DFT results

Task: estimate the r2SCAN with HSE06 band edges result for W5Si3 on H-terminated diamond(001) (remark: this method failed its lab check).
Answer: n-type Schottky barrier 4.94 eV and p-type Schottky barrier 0.35 eV

Task: estimate the r2SCAN+U result for MgMnO$_5$P in Cc.
Answer: electron DOS mass m$_{de}$ 3.9 mₑ, effective density of states in the conduction band at 300 K 1.9e+20 cm⁻³, E(next same-spin CB) − E(lowest CB) 1.19 eV, valence-band hole effective mass 3.5 mₑ, density-of-states mass m$_d$* for holes 10 mₑ and effective valence band density of states (300 K) 8.1e+20 cm⁻³

Task: estimate the HISS result for the (110) surface of CoNiCu in P4mm (5.2 Å film).
Answer: calculated energy band gap 0.0 eV

Q: What does AFQMC on cohesion (against r2SCAN) give for HgBaNaSb in P4/nmm?
A: The auxiliary-field quantum Monte Carlo correction to the cohesive energy is -0.01 eV atom⁻¹.